Calculated properties

Sc2CuS (Cmcm); r2SCAN+rVV10; unit-cell volume: 281.1 Å³; number of formula units Z: 4
sodium cuprate(III) (P4/mmm); r2SCAN meta-GGA; unit-cell volume (4 atoms): 44.36 Å³